crystal & space group & system & method & remark & result \\
\hline
palladium silver boride (Pd$_3$AgB) & Amm2 & - & r2SCAN & - & formation energy relative to the convex hull 53 meV/atom; E$_{coh}$ per atom 4.44 eV/atom; DOS at E$_F$ 0.31 per eV per atom; unrenormalized Sommerfeld coefficient γ$_0$ 3.70 mJ/(mol K²); density ρ 10.26 g/cm3 \\
Mn3B2 & P4/mbm & - & r2SCAN & - & formation energy relative to the convex hull 78 meV/atom; E$_{coh}$ per atom 4.71 eV/atom; DOS at E$_F$ 0.58 per eV per atom; unrenormalized Sommerfeld coefficient γ$_0$ 6.85 mJ/(mol K²); density ρ 7.00 g/cm3 \\
iridium palladium silver oxide (IrPd$_2$AgO$_6$) & R3 & - & PBEsol+DMFT & - & electronic specific heat coefficient C$_{el}$/T 16.84 mJ/(mol K²) \\
Ca2MgNpN4 & I4/mmm & - & r2SCAN & - & C$_V$,m at 50 K 20.0 J/(mol K); C$_V$,m at 100 K 63.2 J/(mol K); C$_V$,m at 200 K 129.6 J/(mol K); C$_V$,m at 298 K 160.0 J/(mol K); C$_V$,m at 600 K 188.0 J/(mol K); C$_V$,m at 1000 K 195.2 J/(mol K) \\
Ca-Pd-In compound Ca$_2$Pd$_3$In & R$\bar{3}$m & - & r2SCAN & - & formation energy relative to the convex hull 0.0 meV/atom; E$_{coh}$ per atom 3.90 eV/atom; DOS at E$_F$ 0.45 per eV per atom; unrenormalized Sommerfeld coefficient γ$_0$ 6.42 mJ/(mol K²); density ρ 7.03 g/cm3 \\
Ni3GeSe4 & Amm2 & - & PBEsol+DMFT & - & electronic specific heat coefficient C$_{el}$/T 28.616 mJ/(mol K²) \\
Ba$_2$Pt$_4$Ge$_3$Sb & P$\bar{4}$m2 & - & r2SCAN & - & formation energy relative to the convex hull 52 meV/atom; E$_{coh}$ per atom 4.91 eV/atom; DOS at E$_F$ 0.51 per eV per atom; unrenormalized Sommerfeld coefficient γ$_0$ 11.9 mJ/(mol K²); density ρ 10.64 g/cm3; heat of formation with spin-orbit effects included -0.783 eV/atom \\
La-Au-Bi compound LaAu$_2$Bi & P6$_3$/mmc & - & r2SCAN+rVV10 & - & formation energy relative to the convex hull 13 meV/atom; E$_{coh}$ per atom 4.38 eV/atom; DOS at E$_F$ 0.24 per eV per atom; unrenormalized Sommerfeld coefficient γ$_0$ 2.28 mJ/(mol K²); density ρ 12.37 g/cm3; heat of formation with spin-orbit effects included -0.764 eV/atom \\
Co3Al & Fm-3m & (110) surface, 7.9 Å film & PBEsol+DMFT & - & electronic specific heat coefficient C$_{el}$/T 118.92 mJ/(mol K²) \\
amorphous Fe$_{80}$Si$_7$B$_8$P$_5$ (at.%) & - & - & r2SCAN & a learned potential made the glass & phonon entropy at room temperature 3.19 k_B per atom; energy of zero-point motion 43.9 meV/atom \\
ordered Ga$_{0.4}$Al$_{0.6}$N & Imm2 & - & PBEsol & - & lowest zone-center optical phonon frequency (negative if imaginary) 148.4 cm-1; mean electronic dielectric constant ε$_∞$ 5.061; isotropically averaged linear thermal expansion coefficient (TEC) at room temperature 3.244 ppm/°C; Grüneisen coefficient at a temperature of 300 K 0.766; constant-pressure heat capacity (Cp) at room temperature 32.66 J/(mol K); entropy (298.15 K) 26.04 J/(mol K) \\
Ba$_2$La$_2$ZnW$_2$O$_{12}$ & R$\bar{3}$ & - & r2SCAN & - & S$_{vib}$ at 50 K 44 J/(mol K); S$_{vib}$ at 100 K 142 J/(mol K); S$_{vib}$ at 200 K 321 J/(mol K); S$_{vib}$ at 298 K 462 J/(mol K); S$_{vib}$ at 600 K 754 J/(mol K); S$_{vib}$ at 1000 K 986 J/(mol K) \\
NbAu4 & R-3m & - & PBEsol+DMFT & - & electronic specific heat coefficient C$_{el}$/T 5.960 mJ/(mol K²) \\
La5CoAu2 & Pbam & (010) surface, 6.2 Å film & PBEsol+DMFT & - & electronic specific heat coefficient C$_{el}$/T 20.688 mJ/(mol K²) \\
CaLa2S2F4 & I4/mmm & - & r2SCAN & - & C$_V$,m at 50 K 38.7 J/(mol K); C$_V$,m at 100 K 112.5 J/(mol K); C$_V$,m at 200 K 182.7 J/(mol K); C$_V$,m at 298 K 203.4 J/(mol K); C$_V$,m at 600 K 218.7 J/(mol K); C$_V$,m at 1000 K 222.3 J/(mol K) \\
CuSBr & P$\bar{3}$m1 & - & r2SCAN+rVV10 & - & formation energy relative to the convex hull 12 meV/atom; E$_{coh}$ per atom 3.20 eV/atom; DOS at E$_F$ 0.30 per eV per atom; unrenormalized Sommerfeld coefficient γ$_0$ 2.13 mJ/(mol K²); density ρ 4.86 g/cm3 \\